DFT results

Calculations on LaBaAs [Fmmm] with r2SCAN+SOC yield a unit cell volume (24 atoms) of 806.3 Å³. With PET-OMAD-S (machine-learned potential), we obtain for Sn3SiGe [R3m] a unit cell volume (hexagonal axes, 30 atoms) of 870.8 Å³.